When Ca2MgRh3 (P63/mmc) is calculated with r2SCAN meta-GGA, the volume of the unit cell (Z = 2) is 222.0 Å³.
We ran HISS on rhombohedral mercury rhodium fluoride HgRhF6 (R-3) and found that its volume of the unit cell (hexagonal axes, Z = 3) is 364.3 Å³.
When tetragonal molybdenum vanadium silicide MoV4Si3 (I4/mcm) is calculated with vdW-DF2, the volume of the unit cell is 456.2 Å³, the number of atoms in the cell is 32 and the volume per atom is 14.26 Å³.
When rhombohedral CuSiAsS (R3m) is calculated with DFT (PBEsol), the volume of the unit cell (hexagonal axes, 12 atoms) is 225.3 Å³.
We ran DFT (PBEsol) on SnCd5Se3TeS2 (Cm) and found that its volume of the unit cell is 543.6 Å³, its number of atoms in the cell is 24 and its volume per atom is 22.65 Å³.
We ran SevenNet-l3i5 (machine-learned potential) on InAlO3 (Cm) and found that its volume of the unit cell (Z = 4) is 238.3 Å³.
We ran DFT (PBE) on Fe3Pt2Pd3 (P-4m2) and found that its volume of the unit cell is 114.9 Å³, its number of atoms in the cell is 8 and its volume per atom is 14.36 Å³.
We ran r2SCAN meta-GGA on Y2PdSn2 (C2/m) and found that its volume of the unit cell (Z = 4) is 487.6 Å³.
We ran r²SCAN+rVV10 on MnAl2Te4 (I-4) and found that its volume of the unit cell (Z = 2) is 440.7 Å³.
We ran HSE06+D3 on Pd4Te3Br4 (P-1) and found that its volume of the unit cell (22 atoms) is 558.8 Å³.
We ran r2SCAN meta-GGA on monoclinic hafnium titanium niobium nitride Hf2Ti3NbN6 (C2/m) and found that its volume of the unit cell (24 atoms) is 251.3 Å³.
When tetragonal intermetallic Ti2Ta3Mo4 (I4/mmm) is calculated with r2SCAN meta-GGA, the volume of the unit cell (Z = 2) is 299.0 Å³.
We ran DFT (PBEsol) on orthorhombic cobalt hafnium zirconium silicide Co4HfZrSi4 (Cmmm) and found that its volume of the unit cell (20 atoms) is 261.1 Å³.
We ran r2SCAN meta-GGA on monoclinic NaCuCO3 (P21/m) and found that its volume of the unit cell is 137.0 Å³ and its number of atoms in the cell is 12.
When cubic praseodymium arsenide PrAs (Fm-3m) is calculated with rev-vdW-DF2, the volume of the unit cell is 221.4 Å³, the number of atoms in the cell is 8 and the volume per atom is 27.68 Å³.
When hexagonal barium copper arsenide BaCuAs (P-6m2) is calculated with HSE06 hybrid DFT, the volume of the unit cell is 75.74 Å³ and the number of formula units Z is 1.
We ran r²SCAN+D4 on monoclinic Sb3Te2 (C2/m) and found that its volume of the unit cell is 654.6 Å³ and its number of atoms in the cell is 20.
When HfMn8Al3 (P3m1) is calculated with r2SCAN meta-GGA, the volume of the unit cell (Z = 1) is 172.2 Å³ and the volume per atom is 14.35 Å³.
We ran r²SCAN+rVV10 on strontiofluorite (SrF2) and found that its volume of the unit cell (Z = 4) is 192.4 Å³ and its volume per atom is 16.03 Å³.
When hexagonal lanthanum gold germanide LaAuGe (P-6m2) is calculated with r2SCAN meta-GGA, the volume of the unit cell (3 atoms) is 72.42 Å³ and the volume per atom is 24.14 Å³.
When TaAu5 (C2/m) is calculated with r²SCAN+rVV10, the volume of the unit cell is 208.0 Å³, the number of formula units Z is 2 and the volume per atom is 17.33 Å³.
When cubic intermetallic YPd2Bi (Fm-3m) is calculated with r2SCAN meta-GGA, the volume of the unit cell (Z = 4) is 327.5 Å³ and the volume per atom is 20.47 Å³.
When cubic ZnO2 is calculated with r²SCAN+rVV10, the volume of the unit cell (12 atoms) is 114.5 Å³.
We ran r2SCAN meta-GGA on trigonal lithium strontium scandium fluoride LiSrScF6 (P312) and found that its volume of the unit cell (Z = 1) is 126.7 Å³ and its volume per atom is 14.08 Å³.
We ran MACE-MPA-0 (machine-learned potential) on InBP2 (P-4m2) and found that its volume of the unit cell is 71.98 Å³ and its number of formula units Z is 1.
We ran DFT (PBEsol) on tetragonal cesium lead arsenide CsPb4As3 (P4/mmm) and found that its volume of the unit cell (Z = 1) is 271.5 Å³ and its volume per atom is 33.94 Å³.
When orthorhombic LaYMn2Fe2P4 (C222) is calculated with MACE-MPA-0 (machine-learned potential), the volume of the unit cell (20 atoms) is 296.7 Å³.
When rhombohedral chromium manganese aluminum germanide CrMn5AlGe (R3m) is calculated with r2SCAN meta-GGA, the volume of the unit cell (hexagonal axes, Z = 3) is 348.7 Å³.
When rhombohedral chromium boride CrB3 (R-3m) is calculated with DFT (PBE), the volume of the unit cell (hexagonal axes) is 178.8 Å³, the number of formula units Z is 6 and the volume per atom is 7.450 Å³.
When RbAgI2 (Cmcm) is calculated with r2SCAN meta-GGA, the volume of the unit cell (16 atoms) is 665.8 Å³ and the volume per atom is 41.61 Å³.
When monoclinic cesium rubidium indium bromide CsRbIn2Br4 (C2) is calculated with r2SCAN meta-GGA, the volume of the unit cell is 649.2 Å³ and the number of formula units Z is 2.
We ran DFT (PBEsol) on orthorhombic intermetallic Co4Pt3Pd (Pmmm) and found that its volume of the unit cell is 102.8 Å³ and its number of atoms in the cell is 8.